CaCdBr2 (space group R-3m, rhombohedral)
functional: WC
unit cell volume (hexagonal axes): 448.8 Å³
number of formula units Z: 3

Mg3Te2Se (space group Cc, monoclinic)
functional: HSEsol
unit cell volume: 731.0 Å³
number of formula units Z: 4
volume per atom: 30.46 Å³

AgCd2AlS4 (space group Pmn2_1, orthorhombic)
functional: r2SCAN+rVV10
unit-cell volume (16 atoms): 367.8 Å³

MoSb2S (space group P2_1/m, monoclinic)
functional: r2SCAN meta-GGA
cell volume V: 196.9 Å³
number of formula units Z: 2
volume per atom: 24.61 Å³

In2Al4N3Sb3 (space group P3m1, trigonal)
functional: rVV10
cell volume V (Z = 1): 236.8 Å³

ordered Ti0.5Hf2.5Ta2 (space group P4/mmm, tetragonal)
functional: r2SCAN-L
conventional cell volume (10 atoms): 200.6 Å³

Al3P2As (space group I-4m2, tetragonal)
functional: PET-OMat-S (machine-learned potential)
unit cell volume (12 atoms): 260.6 Å³

Hf2ZrIr6Pt3 (space group C2/m)
functional: r2SCAN meta-GGA
unit cell volume (24 atoms): 373.3 Å³

AlGaP2 (space group P-4m2)
functional: PET-OMAD-S (machine-learned potential)
unit-cell volume: 81.16 Å³
number of formula units Z: 1

Mg2HgZnTe4 (space group P3m1)
functional: r2SCAN meta-GGA
unit cell volume (8 atoms): 263.4 Å³

Hg2SSe (space group R3m)
functional: CHGNet 0.3.0+D3(BJ) (machine-learned potential)
unit cell volume (hexagonal axes): 330.0 Å³
number of formula units Z: 3
volume per atom: 27.50 Å³

HfNiGa (space group P-62m, hexagonal)
functional: r2SCAN meta-GGA
cell volume V (9 atoms): 136.0 Å³

In2TeP (space group Imma, orthorhombic)
functional: DFT (PBE)
cell volume (16 atoms): 454.6 Å³

W2P (space group I4_1/amd, tetragonal)
functional: DFT (PBE)
unit cell volume: 190.2 Å³
number of formula units Z: 4

Ca2AsI (space group R-3m)
functional: DFT (PBEsol)
cell volume (hexagonal axes, Z = 3): 358.7 Å³
volume per atom: 29.89 Å³

CuAu-ordered InGaSb2 (space group P-4m2, tetragonal)
functional: DFT (PBEsol)
volume of the unit cell: 126.3 Å³
number of formula units Z: 1